First-principles data

crystal  space group  case  method  remark  result
beta-TeO2  Pbca  holes  HSE06 + spin-orbit coupling  -  peak relaxation-time-normalized power factor at 300 K 9.5 ×10¹⁰ W/(m K² s); peak relaxation-time-normalized power factor at 600 K 29 ×10¹⁰ W/(m K² s); peak relaxation-time-normalized power factor at 900 K 46 ×10¹⁰ W/(m K² s)
PrAgSb2  P4/nmm  -  r2SCAN+rVV10  -  DOS at the Fermi level 0.20 per eV per atom
Fd-3m La2Zr2O7(110) on Fm-3m NaCl(110)  -  -  r2SCAN+rVV10 with HSE06 band edges  -  valence band lineup (La2Zr2O7 measured from NaCl) 0.796 eV; conduction band lineup (La2Zr2O7 measured from NaCl) -0.343 eV
Ta6CoRh5  Immm  -  r2SCAN  -  crystallographic density D_x 14.9 g/cc
C20H12ClFO2S  P-1  -  r2SCAN+rVV10  -  mean Bader effective charge Q_B of C 0.05 e; mean Bader effective charge Q_B of H 0.09 e; mean Bader effective charge Q_B of O -1.24 e; mean Bader effective charge Q_B of S 1.41 e; mean Bader effective charge Q_B of Cl -0.27 e; mean Bader effective charge Q_B of F -0.69 e
NaAs3O4Br2  Amm2  -  MACE-MPA-0 (machine-learned potential)  -  volume 16 Å³/atom
V5Fe6Ni  Immm  -  r2SCAN  metallic, and in good metals electrons carry most of the heat  B/G ratio 1.59; longitudinal sound velocity v_L 5.89 km s⁻¹; speed of sound (transverse waves) 3.44 km s⁻¹; average sound speed v_avg 3.82 km s⁻¹; Θ_D 491 K; κ_min 1.3 W m-1 K-1
Fe3PtNi4  R-3m  neutral Fe antisite on the Pt site, 32-atom supercell  HISS  doubtful: the cells may be in different spin or electronic states, so their differences needn't come from the stated change  DOS near E_F (about ±0.4 eV) 0.244 states/eV per atom; spin polarisation in the vicinity of the Fermi level -29.96 %; net spin magnetic moment per cell 54.77 μ_B; maximum local spin moment 3.345 μ_B
Cs2CaCu2Cl6  C2/m  -  r2SCAN+rVV10 shifted to the HSE06 gap  -  static refractive index n(0) 1.73; ε_inf 2.99; refractive index at a wavelength of 589 nm 1.76; long-wavelength birefringence 0.026; Δn at 589 nm 0.025; Abbe number 36
BaAl2Si3S10  P4/mcc  -  r2SCAN+rVV10  -  shear modulus of elasticity 15 GPa; modulus of elasticity in tension 36 GPa
Na3Ir3SeS5  Cm  -  r2SCAN  -  highest zone-center phonon frequency of the computed cell 354.4 1/cm; energy of mixing ΔE_mix (reference states: NaIrS2 and NaIrSe2, both in space group R-3m) 6.161 meV/atom
HgZnS2  Cm  -  r2SCAN  -  shear modulus of elasticity 23.2 GPa; modulus of elasticity in tension 62.5 GPa; Poisson's ratio 0.35; crystallographic density D_x 6.09 g/cc; bulk modulus B 67.4 GPa; universal elastic anisotropy (A_U) 1.0
YPt3Ga6  P21/m  -  r2SCAN  -  nearest-neighbour Pt–Ga distance 2.48 Å; NN Ga–Ga separation 2.56 Å; nearest-neighbour Y–Ga distance 3.00 Å
βII-Li3VO4  -  -  HSE06  -  formation enthalpy -2.5 eV atom⁻¹
CaScAlSiO6  C2  holes  r2SCAN + spin-orbit coupling  The holes are so heavy that they may hop rather than move in bands, which the calculation assumes  Seebeck coefficient S at T = 600 K and doping concentration 1e+18 cm⁻³ 796 μV K⁻¹; Seebeck coefficient S at T = 600 K and doping concentration 1e+19 cm⁻³ 598 μV K⁻¹; Seebeck coefficient S at T = 600 K and doping concentration 1e+20 cm⁻³ 399 μV K⁻¹; Seebeck coefficient S at T = 600 K and doping concentration 1e+21 cm⁻³ 197 μV K⁻¹
Ta6MnAl6  R-3m  -  r2SCAN  -  calculated band gap including spin-orbit coupling 0.00 eV
AgBSe2  P-1  -  r2SCAN+rVV10  -  nearest-neighbour B–Se distance 1.89 Å; nearest-neighbour Ag–Se distance 2.65 Å
CaNiCuAl  R3m  -  r2SCAN  -  DOS at the Fermi level 0.52 per eV per atom
half-Heusler HfIrAs  -  -  BEEF-vdW  -  volume 19 Å³/atom
CeMnAl2  Cmcm  -  r2SCAN  -  magnitude of the Al quadrupole coupling constant 3.56 MHz; highest ν_NQR(Al) 1.06 MHz
Mo3Se4S2  P3m1  -  r2SCAN and r2SCAN+rVV10  signs depend on the cell's orientation  optical-phonon contribution to the Pockels tensor element r33 0.04 pm/V; optical-phonon contribution to the Pockels tensor element r51 -0.04 pm/V; optical-phonon contribution to the Pockels tensor element r22 0.04 pm/V; optical-phonon contribution to the Pockels tensor element r13 0.00 pm/V
K2PdS2 (010)  Immm  outermost layer S, subsurface K2Pd, from the bulk band edges  HSE06  -  E_vac − E_CBM 3.8 eV
monazite-type LaAsO4  -  -  r2SCAN  -  stiffness matrix element C11 210 GPa; stiffness matrix element C12 58.9 GPa; stiffness matrix element C13 65.3 GPa; stiffness matrix element C22 189 GPa; stiffness matrix element C23 70.7 GPa; stiffness matrix element C33 174 GPa
La3GaO  P4/mmm  -  r2SCAN  -  V_zz at the Ga nucleus -0.90 ×10²¹ V/m²; Ga-site field-gradient asymmetry parameter 0.00; magnitude of the Ga quadrupole coupling constant 3.73 MHz; highest ν_NQR(Ga) 1.86 MHz; V_zz at the O nucleus -2.11 ×10²¹ V/m²; O-site field-gradient asymmetry parameter 0.00